Computed values

formula	symmetry	case	method	remark	result	experiment
W0.238Mo0.762S2	P63/mmc	random alloy	HSE06	-	separation between the VBM and the conduction-band edge close to wave vector (0.17, 0.17, 0) 1.51 eV	-
rhombohedral SiSbTe3	R-3	2D form, layer count 1	rVV10	-	cleaving energy 0.37 J/m2	-
orthorhombic digallium tritelluride (Ga2Te3)	Imm2	-	HSE06	-	computed lowest direct bandgap 1.18 eV; computed electronic band gap E_g with SOC included 0.93 eV; computed minimum direct band gap with spin-orbit coupling 1.06 eV	Ga2Te3 (F-43m): band gap 1.1 eV (298 K)
rhombohedral GeSb2Se4	R3m	(10-17) slab	r2SCAN+rVV10	may be polar	surface energy σ 0.40 J/m2	-